The point defect Li(Zn) in ordered ZnSn0.5Si0.5N2 in Pmn2_1, no. 31 was studied in r²SCAN with HSE06 band edges (remark: further charges may be stable), where its unpaired-electron count n_unp at a net charge of 0 equals 1 and its unpaired-electron count n_unp at a net charge of -1 equals 0.00.
double perovskite Ba2CdWO6 (at 12 GPa) was studied in HSE06@PBE, where its calculated minimum direct band gap equals 5.038 eV.
Ca2GaIrO6 in P21/c was studied in DFT (r2SCAN), where its shear modulus equals 78 GPa and its elastic modulus equals 205 GPa.
Within DFT (r2SCAN), Ca2LaAu in Pnma, no. 62 is found to have a plasma energy of 1.64 eV, a vF,rms of 2.00 ×10⁵ m/s, a resistivity–mean free path product (ρλ) of 39.7 ×10⁻¹⁶ Ω m², a lowest Drude plasma frequency of 1.59 eV, a largest intraband plasma frequency of 1.70 eV and a ρ × λ (best axis) of 38.4 ×10⁻¹⁶ Ω m².
The 99Ru nuclear gamma resonance (NGR) spectrum of VRuBi in P4/nmm, no. 129 was studied in r²SCAN+rVV10, where its Ru Mössbauer isomer shift with respect to ruthenium metal equals -0.24 mm/s, its quadrupole coupling eQV_zz at the Ru site equals -0.45 mm/s, its principal EFG component Vzz at the Ru site equals -5.80 ×10²¹ V/m² and its quadrupole asymmetry parameter for ruthenium equals 0.00.
Ag2GaBS4 in I-4, no. 82 was studied in DFT (r2SCAN), where its ∂Eg/∂p equals 60.7 meV/GPa, its calculated slope of Eg versus the natural logarithm of volume equals -4.90 eV, its calculated dE_g^dir/d ln V equals -4.61 eV and its bulk modulus (K) equals 80.7 GPa.
Within DFT (r2SCAN), ScIr3Al2 in P4/mmm, no. 123 is found to have a real part of the relative permittivity at 633 nm of 3.0 and an ε2 at 633 nm of 16.
Within DFT-PBEsol, CaZnAl in P-62m, no. 189 is found to have an E_form of -0.28 eV atom⁻¹.